DFT results

Within MACE-MPA-0 (machine-learned potential), Mn5Co6Ga (Cmmm) is found to have a Hill shear modulus of 102.1 GPa, an E_VRH of 257.4 GPa, a ν_H of 0.261, a polycrystalline longitudinal elastic wave velocity v_l of 6.231 km s⁻¹, a polycrystalline shear wave velocity of 3.546 km s⁻¹ and a Debye temperature (elastic) of 514.0 K.
dysprosium oxide (Ia-3) was studied in DFT-LDA, where its bulk elastic modulus equals 167 GPa. As measured, Dy2O3 (Ia-3) has a bulk modulus of 150 GPa (293 K).
layered lithium iron(III) oxide (R-3m) was studied in r2SCAN+U, where its Fe 3d orbital occupancy per atom equals 5.7, its Fe 3d-band center vs. VBM (occupied states) equals -5.81 eV, its O 2p orbital occupancy per atom equals 5.2 and its O 2p-band center vs. VBM (occupied states) equals -2.81 eV.
P on C's site in SiC (P3m1) (site 1a at 0 0 0.55) was studied in r2SCAN with HSE06 band edges, where its donor ionization energy (0/+1) equals 0.05 eV. Experimentally, SiC (4H, P63mc) has a defect level below the conduction band of 53 meV (for P, donor, dopant activation energy, ion-implanted).
Within rev-vdW-DF2, HfTaTeSSe2 (C2/m) (+1.6% biaxial strain in the (010) plane) is found to have a mean atomic volume of 24.8 Å^3/atom.
Tl3NbSe4 (I-43m) was studied in r2SCAN and r2SCAN+rVV10 (remark: signs depend on the cell's orientation), where its purely electronic Pockels coefficient r41 equals -1.25 pm/V.
Sn0.47In0.44W0.09O1.87 glass was studied in r2SCAN+rVV10 (remark: a learned potential made the glass), where its high-frequency dielectric constant ε_∞ equals 4.34 and its relative permittivity ε_r (static) equals 17.2.
Within r2SCAN+U, In2NpCl6 (P4_2/mnm) is found to have a formation enthalpy of -1.59 eV per atom.
ordered Ni3Ge0.5Si0.5 (P4/mmm) was studied in r2SCAN meta-GGA (remark: metallic, and in good metals electrons carry most of the heat), where its K/μ equals 2.16, its compressional wave velocity equals 6.46 km s⁻¹, its sound velocity v_T (shear mode) equals 3.46 km s⁻¹, its average sound velocity equals 3.86 km s⁻¹, its Debye temperature (Θ_D) equals 522 K and its glass limit of κ_lat equals 1.5 W m⁻¹ K⁻¹.
Electrons in CsB9H14 (P-1) was studied in HSE06 with spin–orbit coupling, where its 900 K Seebeck coefficient when doped to 1e+18 carriers per cubic centimeter equals -748 μV K⁻¹, its 900 K Seebeck coefficient when doped to 1e+19 carriers per cubic centimeter equals -550 μV K⁻¹, its 900 K Seebeck coefficient when doped to 1e+20 carriers per cubic centimeter equals -351 μV K⁻¹ and its 900 K Seebeck coefficient when doped to 1e+21 carriers per cubic centimeter equals -147 μV K⁻¹.
Within r2SCAN meta-GGA, V2FeRh5 (Pbam) is found to have a magnetic moment per atom of 0.00 Bohr magnetons per atom.
Sc2TaC3 (C2/m) was studied in r2SCAN meta-GGA, where its real relative permittivity (n² − k²) at 633 nm equals -1.4 and its imaginary part of the relative permittivity at 633 nm equals 12.
Within r2SCAN+rVV10, amorphous Al57Si25Mg18 oxide (remark: a learned potential made the glass) is found to have a high-frequency dielectric constant ε_∞ of 2.65 and a relative permittivity ε_r (static) of 8.87.
Within r2SCAN+rVV10, BaSrMgSe3 (Pnma) is found to have an energy above hull (E_hull) of 35 meV atom⁻¹, a cohesive energy of 4.40 eV per atom and a mass density of 4.66 g/cm³.
K2SbB3O8 (P2_1/c) was studied in HSE06 hybrid DFT, where its calculated lowest direct bandgap equals 5.85 eV, its calculated E_gap with SO coupling equals 5.79 eV and its calculated minimum vertical band gap in the presence of SOC equals 5.86 eV.
CaGe4O9 (C2) was studied in HSE06 hybrid DFT, where its calculated E_gap equals 5.18 eV.
Zn2(O2)F4 (C2/m) was studied in r2SCAN+rVV10, where its m*_h,a equals 6.0 m_0 and its m_h* along b equals 18 m_0.
Hf2ZrCo (Pnma) was studied in r2SCAN meta-GGA, where its plasma frequency equals 2.09 eV, its RMS Fermi velocity equals 1.59 ×10⁵ m/s, its product of electrical resistivity ρ and carrier mean free path λ equals 19.4 ×10⁻¹⁶ Ω m², its minimum unscreened plasma frequency equals 1.78 eV, its largest intraband plasma frequency equals 2.51 eV and its figure of merit ρλ along the optimal transport axis equals 14.5 ×10⁻¹⁶ Ω m².
Hf3NbO8 (P-4m2) (-2.25% biaxial strain in the (001) plane, other dimensions held) was studied in DFT (PBEsol) (remark: doubtful: the average over energy may be far from the value at the Fermi level itself, and can even change the other way), where its D(E) averaged from about 0.4 eV below to about 0.4 eV above E_F equals 0.311 states/eV per atom.
Within r2SCAN+rVV10, Cmcm LaRh(010) on P-3m1 La2O3(0001) is found to have a smallest cross-interface atomic separation of 2.50 Å and an interface dipole potential of 0.27 eV.
MgAl2GeN4 (I-42m) was studied in N12, where its static relative permittivity equals 8.7.
Pb6Cd4Se4TeS5 (Pm) was studied in DFT (PBEsol) (remark: doubtful: the gap is so narrow that the bands may be inverted), where its effective mass of electrons equals 0.16 m_0.
Within DFT (PBEsol), Ni8Ir (I4/mmm) is found to have a 300 K current-weighted mean free path of conduction electrons of 24 nm and a transport spin polarization P (majority minus minority) of 79 %.
Within DD-RSH-CAM, a missing N atom in Sr5Ti2N6 (C2/c) (site 8f at 0.06 0.48 0.38) is found to have a double donor level (+1/+2) above E_v of 1.43 eV, a double donor level (+1/+2) below E_c of 1.65 eV, a donor level (0/+1) above E_v of 2.84 eV and a donor ionization energy (0/+1) of 0.24 eV.